According to DFT-r2SCAN, calcium indate (P2_1/m, No. 11) has a unit-cell volume (14 atoms) of 197.6 Å³ and a volume per atom of 14.12 Å³.